First-principles data

DFT (PBEsol) run on Mo2W3 (No. 12) finished: unit cell volume (10 atoms) = 155.8 Å³